When PuTcF7 in P21 is calculated with r2SCAN+U, the local magnetic moment on Pu is 4.36 Bohr magnetons and the local magnetic moment on Tc is -1.69 Bohr magnetons. When MnAuZn₆ in P4/mmm is calculated with r2SCAN meta-GGA, the local magnetic moment on Mn is 3.59 Bohr magnetons. When Fe₂Co₈Ni in C2/m is calculated with r2SCAN meta-GGA, the local magnetic moment on Fe is 2.91 Bohr magnetons and the local magnetic moment on Ni is 0.79 Bohr magnetons. When C₄H₁₄F₄N₂O₂V in P-1 is calculated with r2SCAN+rVV10, the local magnetic moment on V is 0.72 Bohr magnetons. When La4RuGa in C2/c is calculated with r2SCAN meta-GGA, the local magnetic moment on Ru is 0.11 Bohr magnetons and the local magnetic moment on Ga is -0.04 Bohr magnetons. We ran r2SCAN+U+rVV10 on Cs₂NaVBr₆ in Fm-3m and found that its local magnetic moment on V is 1.85 Bohr magnetons. When Hf₃Co₂Rh in P4/mmm is calculated with r2SCAN meta-GGA, the local magnetic moment on Co is 1.52 Bohr magnetons and the local magnetic moment on Rh is 0.17 Bohr magnetons. When BaFeAm₂S₅ in I4/mcm is calculated with r2SCAN meta-GGA, the local magnetic moment on Fe is -3.44 Bohr magnetons and the local magnetic moment on Am is 6.02 Bohr magnetons. When Cs₂MgPuBr₆ in Fm-3m is calculated with r2SCAN+rVV10, the local magnetic moment on Pu is 5.52 Bohr magnetons. We ran r2SCAN meta-GGA on Pt2AlCrO8 in Immm and found that its local magnetic moment on Pt is -0.11 Bohr magnetons and its local magnetic moment on Cr is 1.67 Bohr magnetons. We ran r2SCAN meta-GGA on URuAl in P-62m and found that its local magnetic moment on U is 1.90 Bohr magnetons. When K₃Mn₂O₈ in R-3m is calculated with r2SCAN+U, the local magnetic moment on Mn is 0.49 Bohr magnetons.